Calculated properties

La6InAgZn4 (space group I4/mmm) by DFT (PBEsol) => unit cell volume 625.9 Å³, number of atoms in the cell 24
Sc6SnGeS4 (space group C2/m) by DFT (r2SCAN) => cell volume 466.9 Å³, number of formula units Z 2
Ni3Ga7 (space group Im-3m) by r²SCAN+rVV10 => cell volume V (Z = 4) 578.8 Å³, volume per atom 14.47 Å³
Ta2VCo (space group Immm, #71) by DFT (PBEsol) => unit cell volume 115.1 Å³, number of formula units Z 2
stannous fluoride (SnF2) (space group P41212, #92) by DFT (LDA) => unit cell volume (12 atoms) 184.4 Å³
BaAc9Ge2S8 (space group P4/nmm, #129) by DFT (r2SCAN) => unit cell volume 1209 Å³, number of formula units Z 2
LaYN2 (space group C2/m, #12) by PET-MAD-S 1.6+D3(BJ) (machine-learned potential) => volume of the unit cell (Z = 4) 259.5 Å³
HfCd2 (space group P63/mmc, #194) by SevenNet-l3i5 (machine-learned potential) => unit cell volume (12 atoms) 258.3 Å³
Cs2K2ZnSb2 (space group R-3m, #166) by SevenNet-0 (machine-learned potential) => volume of the conventional unit cell (hexagonal axes) 1055 Å³, number of atoms in the cell 21, volume per atom 50.26 Å³
zirconium digermanide (ZrGe2) (space group Fddd, #70) by DFT (r2SCAN) => cell volume V 434.2 Å³, number of atoms in the cell 24
Tl8CaO5 (space group R-3m, #166) by DFT (r2SCAN) => unit-cell volume (hexagonal axes) 939.1 Å³, number of atoms in the cell 42
CrOF2 (space group I41/amd) by r²SCAN+U => unit-cell volume 489.6 Å³, number of atoms in the cell 32
MgAg2GeTe4 (space group I-42m, #121) by DFT (r2SCAN) => unit cell volume 510.9 Å³, number of formula units Z 2
Mg3Rh2Sb4 (space group P3m1, #156) by r²SCAN+rVV10 => unit-cell volume (72 atoms) 1577 Å³
K2PtC2 (space group P-3m1, #164) by CHGNet 0.3.0 (machine-learned potential) => unit-cell volume (5 atoms) 120.8 Å³, volume per atom 24.16 Å³
LiBiS2 (space group R-3m, #166) by r²SCAN+rVV10 => conventional cell volume (hexagonal axes) 254.2 Å³, number of formula units Z 3, volume per atom 21.18 Å³
magnesium peroxide (MgO2) (space group Immm, #71) by vdW-DF3-opt1 => volume of the unit cell 57.23 Å³, number of atoms in the cell 6
Si2GeO6 (space group C222, #21) by PET-OMAD-S (machine-learned potential) => volume of the unit cell (Z = 2) 264.0 Å³
Bi3SeS3 (space group P21/m) by r²SCAN+rVV10 => volume of the unit cell (14 atoms) 394.1 Å³
β-strontium cyanamide by rev-vdW-DF2 => volume of the conventional unit cell (hexagonal axes, Z = 3) 208.9 Å³, volume per atom 17.41 Å³
niobium dioxide (NbO2) (space group I41/amd, #141) by DFT (PBE) => unit cell volume 144.2 Å³, number of atoms in the cell 12
Sr3Ni4Ir2 (space group C2/m, #12) by DFT (r2SCAN) => cell volume 360.4 Å³, number of atoms in the cell 18
RuCoPtNi (space group Pmmm, #47) by DFT (PBEsol) => unit-cell volume (Z = 1) 49.63 Å³, volume per atom 12.41 Å³
HfTa2Mo2WC6 (space group Pm, #6) by PET-OMat-S (machine-learned potential) => unit-cell volume 132.5 Å³, number of atoms in the cell 12, volume per atom 11.04 Å³
RbTlSc2S4 (space group P-6m2) by DFT (LDA) => cell volume V (8 atoms) 176.4 Å³, volume per atom 22.05 Å³
Mg2GaAs (space group Cm, #8) by DFT (r2SCAN) => unit cell volume (16 atoms) 347.4 Å³, volume per atom 21.71 Å³
Pt5Al (space group P4/mmm, #123) by DFT (r2SCAN) => cell volume V (Z = 1) 89.59 Å³, volume per atom 14.93 Å³
NiAg2Mn2O6 (space group R3) by DFT (PBEsol) => cell volume (hexagonal axes) 366.3 Å³, number of atoms in the cell 33, volume per atom 11.10 Å³
RaAg2SiSe4 (space group I222) by DFT (PBEsol) => volume of the unit cell 419.8 Å³, number of atoms in the cell 16
Hf3InN (space group Pm-3m) by r²SCAN+rVV10 => unit cell volume 87.45 Å³, number of formula units Z 1
rhombohedral nickel carbide by rev-vdW-DF2 => cell volume V (hexagonal axes, 24 atoms) 233.3 Å³
NbCoNiAl (space group F-43m, #216) by hybrid DFT (HSE06) (remark: doubtful) => unit cell volume (Z = 4) 214.3 Å³, volume per atom 13.39 Å³